Computed values

At the r²SCAN level, RbPbCu₂F₈ in I4̄, no. 82 shows a computed width of the forbidden gap in the insulating spin sub-band of 0.65 eV.
According to r²SCAN, Zr₃Ga in I4/mmm, no. 139 has a mean atomic volume of 20.8 Å^3/atom.
At the r2SCAN with spin–orbit coupling level, BaBi₂O₅ in Cmcm, no. 63 (remark: The undoped crystal's own electrons and holes change the coefficient by 10 μV/K or more up to 10²⁰ per cm³ at 300 K, up to 10²¹ at 600 K and up to 10²¹ at 900 K, and the second set's often at heavier doping and lower temperature too. Those values, of which some even have their sign reversed, hang on the overlap, and on giving electrons and holes the same relaxation time. r2SCAN can close a real gap. HSE06 gives these bands no gap) shows an undoped conductivity σ divided by scattering time τ at 300 K of 6.5 ×10¹⁸ per Ω m s, an undoped conductivity σ divided by scattering time τ at 600 K of 12 ×10¹⁸ per Ω m s and an undoped conductivity σ divided by scattering time τ at 900 K of 18 ×10¹⁸ per Ω m s.
According to r²SCAN, Au₃SnP₇(010) surface in P2₁/m, no. 11 (AuSnP-terminated, with Au beneath) has an E_vac − EF of 4.56 eV.
At the r²SCAN level, Mg₂Ni₃Ge in R3̄m, no. 166 (remark: metallic, and in good metals electrons carry most of the heat) shows an electronic thermal conductivity at 300 K from the Wiedemann–Franz law (PBEsol) of 64 W/(m K), a B/G ratio of 1.78, a speed of longitudinal sound waves of 6.14 km/s, a speed of sound (transverse waves) of 3.48 km/s, an average sound velocity of 3.87 km/s, a T_Debye of 484 K and an amorphous limit of the lattice thermal conductivity of 1.3 W/(m K).
At the r2SCAN with spin–orbit coupling level, electrons in Al2SiS in I-42d shows a 600 K Seebeck coefficient when doped to 1e+18 carriers per cubic centimeter of -530 μV/K, a 600 K Seebeck coefficient when doped to 1e+19 carriers per cubic centimeter of -334 μV/K, a 600 K Seebeck coefficient when doped to 1e+20 carriers per cubic centimeter of -161 μV/K and a 600 K Seebeck coefficient when doped to 1e+21 carriers per cubic centimeter of -56 μV/K.
At the r2SCAN+rVV10 level, ordered Hg₀.₅Zn₀.₅Te in Cm, no. 8 shows an averaged Hg self-IFC of 67 N/m, an averaged Zn self-IFC of 82 N/m and an averaged Te self-IFC of 114 N/m.
According to HSE, Y₃NTe₃ in P2₁/c, no. 14 has a computed direct band gap of 1.82 eV.
At the CAM-B3LYP level, wolframite-type ScTaO4 in P2/c shows a threshold energy for strong absorption (10 per micrometer) of 9.130 eV, a R at 589 nm of 9.515 %, a refractive index at 589 nm of 1.892, an imaginary part of the refractive index at 589 nm of 0.000, a refractive index at 193 nm of 2.098 and an imaginary part of the refractive index at 193 nm of 0.000.
According to r2SCAN+rVV10, Rb₃Ac₂ScS₆ in C2/m, no. 12 has an electron DOS mass mde of 1.1 m₀, a NC (300 K) of 2.9e+19 cm⁻³, an energy separation to the next conduction band of 0.31 eV, a hole effective mass of 2.5 m₀, a hole DOS effective mass of 3.8 m₀ and an effective density of states for holes at T = 300 K of 1.9e+20 cm⁻³.
At the r2SCAN+rVV10 level, PbWO3 in Pm-3m shows a DOS within ~0.4 eV of EF of 0.403 states/eV per atom.
At the r²SCAN level, CaSc3Pd4 in R-3m shows a reflectance (λ = 450 nm) of 39 %, a reflectance (λ = 550 nm) of 47 %, a reflectance (λ = 633 nm) of 59 % and a reflectance (λ = 650 nm) of 62 %.
At the r²SCAN level, NiIr₂InB in P4/mmm, no. 123 shows a mean atomic volume of 13.4 Å^3/atom.
At the r²SCAN level, MnCoRhAl in F-43m shows a logarithmic volume derivative of the magnetic moment of 0.74 and a bulk modulus B of 167 GPa.
According to r2SCAN+U, BaMnF₆ in R3̄m, no. 166 has a compression modulus of 60 GPa.
According to r²SCAN, SrZnAsO in P3̄m1, no. 164 has a vibrational free energy at 50 K of 37 meV/atom, a vibrational free energy at 100 K of 34 meV/atom, a vibrational free energy at 200 K of 18 meV/atom, a vibrational free energy at 298 K of -9 meV/atom, a vibrational free energy at 600 K of -132 meV/atom and a vibrational free energy at 1000 K of -354 meV/atom.